Within hybrid DFT (HSE06), magnesium potassium phosphate (KMgPO4) in I-4 is found to have a unit cell volume (Z = 2) of 221.8 Å³.
TaGeSi in P4/mmm was studied in DFT (r2SCAN), where its volume of the unit cell equals 91.74 Å³ and its number of atoms in the cell equals 6.